Formula  Symmetry  System  Functional  Remark  Result
Mg4Ag3F12  #204  -  DFT (r2SCAN)  -  Vzz(Ag) 1.39 ×10²¹ V/m²; quadrupole asymmetry parameter for silver 0.14; Vzz(Mg) 0.26 ×10²¹ V/m²; quadrupole asymmetry parameter for magnesium 0.00; unsigned quadrupole coupling constant (QCC) of Mg 1.25 MHz; highest nuclear quadrupole resonance frequency of magnesium 0.376 MHz
RhNbGe  #62  -  r2SCAN + SOC  The undoped crystal's own electrons and holes change the coefficient by 10 μV/K or more up to 10²¹ per cm³ at 300 K, up to 10²¹ at 600 K and up to 10²¹ at 900 K, and the second set's often at heavier doping and lower temperature too. Those values hang on the overlap, and on giving electrons and holes the same relaxation time. HSE06 gives these bands no gap  undoped thermopower at 300 K with ∇T along a 20 uV/K; undoped thermopower at 600 K with ∇T along a 28 uV/K; undoped thermopower at 900 K with ∇T along a 29 uV/K; undoped b-axis Seebeck coefficient at 300 K 13 uV/K; undoped b-axis Seebeck coefficient at 600 K 6 uV/K; undoped b-axis Seebeck coefficient at 900 K 3 uV/K
CdCuRbO2  #13  -  DFT (r2SCAN)  -  Vzz(Rb) -3.33 ×10²¹ V/m²; quadrupole asymmetry parameter for rubidium 0.95; unsigned quadrupole coupling constant (QCC) of Rb 10.8 MHz; highest nuclear quadrupole resonance frequency of rubidium 6.13 MHz; Vzz(Cu) -9.96 ×10²¹ V/m²; quadrupole asymmetry parameter for copper 0.18
AlLa2Si3  #44  -  DFT (r2SCAN)  -  C11 138 GPa; C12 49.4 GPa; C13 59.7 GPa; C22 102 GPa; C23 53.4 GPa; C33 177 GPa
monoclinic HfO2  #14  yttrium-copper pair (Y_Hf–Cu_i)  hybrid DFT (HSE06)  -  E(+1/+2) - E_VBM 0.86 eV; E_CBM - E(+1/+2) 4.82 eV; E(0/+1) - E_VBM 2.68 eV; E_CBM - E(0/+1) 3.01 eV; E(-2/0) - E_VBM 5.02 eV; E_CBM - E(-2/0) 0.66 eV
ML WS2 in contact with Sb(01-12)  -  -  r2SCAN+rVV10  -  unrelaxed W_sep 0.340 J m-2; equilibrium interlayer distance deq 3.40 angstrom; WF of the contact 4.15 eV; vacuum-level shift ΔE_vac upon sheet adsorption 0.156 eV
ZnSe(110)/Ho interface  -  -  DFT (r2SCAN)  -  interface energy per unit area -4.43 J m-2
RhTaSi  #62  -  HSE06 + SOC  -  thermopower of the undoped material at 300 K assuming DOS-proportional scattering -14 uV/K; thermopower of the undoped material at 600 K assuming DOS-proportional scattering -25 uV/K; thermopower of the undoped material at 900 K assuming DOS-proportional scattering -27 uV/K